We ran DFT-r2SCAN on Ni2PuSrP2 (P-3m1, trigonal) and found that its bandgap calculated with spin–orbit coupling (SOC) is 0.00 eV.
When Pd2Si (P4/nmm) is calculated with DFT-PBEsol, the electronic density of states near the Fermi level (within about 0.2 eV) is 0.138 states/eV per atom, the Voigt–Reuss–Hill shear modulus is 59.37 GPa, the VRH-averaged elastic modulus E is 161.3 GPa, the elastic modulus C11 is 229.8 GPa, the elastic modulus C12 is 174.3 GPa and the elastic modulus C13 is 141.1 GPa.
When Zn2Cd4SSe5 (P3m1, trigonal) is calculated with rev-vdW-DF2 (remark: doubtful: it includes the strain energy of another functional's geometry), the ΔEf is -0.60 eV atom⁻¹.
We ran r2SCAN+rVV10 on Te-site As (As_Te) in ordered Cs0.5Rb0.5Te0.5Se0.5 (P3m1, trigonal) (1 in 9) and found that its substitution energy E_sub is 1.64 eV.